Calculated properties

r2SCAN run on Fe₉Si₂Zn (space group I4/mmm) finished: ω_p = 5.28 eV, root-mean-square Fermi velocity = 4.54 ×10⁵ m/s, bulk resistivity × electron mean free path = 10.2 ×10⁻¹⁶ Ω m², ħω_p,min = 5.24 eV, largest principal plasma frequency = 5.36 eV, ρ × λ (best axis) = 9.80 ×10⁻¹⁶ Ω m²
HSE06 run on Al7As5Se3 (space group Pmc21) finished: computed lowest direct bandgap = 2.91 eV
r2SCAN run on SeZr₂ (space group Pnnm), absolute temperature 300 K finished: median free path of the heat carriers = 28 nm, median speed of heat-carrying phonons = 2.4 km s⁻¹, median lifetime of heat-carrying phonons = 12 ps
HSE06 with spin–orbit coupling run on CsO₃P (space group Pnma), holes (remark: The holes are so heavy that they may hop rather than move in bands, which the calculation assumes) finished: thermopower S with 1e+18 carriers/cm³ at 600 K = 811 μV K⁻¹, thermopower S with 1e+19 carriers/cm³ at 600 K = 613 μV K⁻¹, thermopower S with 1e+20 carriers/cm³ at 600 K = 415 μV K⁻¹, thermopower S with 1e+21 carriers/cm³ at 600 K = 219 μV K⁻¹
r2SCAN with HSE06 band edges run on delta-O₃U, oxygen-site vacancy (VO), equilibrated with the crystal's decomposition phases (remark: further charges may be stable; The perfect crystal gains by a distortion that a defect or a carrier set off in another calculation, so it is probably unstable at 0 K, and these numbers are for the undistorted form) finished: formation energy at the VBM for charge state +2 = -1.91 eV, formation energy at the VBM for charge state +1 = -0.02 eV, formation energy at the VBM for charge state 0 = 2.58 eV
r2SCAN run on Al₂Bi₂Ga (space group I4̄) finished: formation energy from the elements = 0.13 eV per atom
HSE06 run on InMn₂S₆Tl₂ (space group C2/m) finished: computed spin-resolved band gap (one channel) = 1.82 eV
r2SCAN run on V₃Pd/Si (001) metal-semiconductor junction finished: interfacial energy σ = 0.44 J/m2
DD-r2SCANH with spin-orbit coupling run on In₄O₁₁Y₄ (space group P1) finished: difference between the lowest direct and fundamental band gaps (E_dir − E_g) in DD-r2SCANH = 0.21 eV
r2SCAN+rVV10 run on KSbZn (space group P6₃/mmc) finished: rms displacement of K along c at 298 K = 0.137 Å, rms displacement of K perpendicular to c at 298 K = 0.148 Å, rms displacement of Zn along c at 298 K = 0.145 Å, rms displacement of Zn perpendicular to c at 298 K = 0.104 Å, rms displacement of Sb along c at 298 K = 0.158 Å, rms displacement of Sb perpendicular to c at 298 K = 0.093 Å
r2SCAN run on anti-ThCr2Si2-type BiGd₂O₂ (001) surface, half a plane of Bi termination above Gd finished: WF = 5.32 eV
r2SCAN+U run on O₈SnTaTi₂ (space group Cmmm) finished: shortest Ta–O distance = 1.98 Å, shortest Ti–O distance = 2.00 Å, shortest Sn–O distance = 2.03 Å
r2SCAN run on Ce₅P₆Th (space group C2/m) finished: absolute local spin moment on Ce including SOC = 0.88 μ_B, net spin moment μ_S from a spin-orbit calculation = 4.61 μB per formula unit
r2SCAN with spin–orbit coupling run on CdInSbSe (space group R3m), conduction electrons (remark: The undoped crystal's own electrons and holes change the coefficient by 10 μV/K or more up to 10¹⁸ per cm³ at 300 K, up to 10¹⁹ at 600 K and up to 10¹⁹ at 900 K, and the second set's often at heavier doping and lower temperature too. Those values hang on the gap, and on giving electrons and holes the same relaxation time. r2SCAN usually makes a gap too narrow. HSE06 gives these bands a gap of 0.18 eV) finished: thermopower S with 1e+18 carriers/cm³ at 900 K = -34 μV K⁻¹, thermopower S with 1e+19 carriers/cm³ at 900 K = -87 μV K⁻¹, thermopower S with 1e+20 carriers/cm³ at 900 K = -69 μV K⁻¹
PBEsol run on Rb2I2BrCl (space group Cm), +1.12% shear strain between [001] and [010] finished: computed electronic band gap = 1.99 eV
PET-MAD-S 1.6 (machine-learned potential) run on C₅GeSi₅Sn (space group P3m1), (0001) plane strained biaxially by +1.6% finished: energy difference ΔE with respect to the unstrained lattice = 6.936 meV/atom, avg. in-plane stress (+ = tension) = 5.445 GPa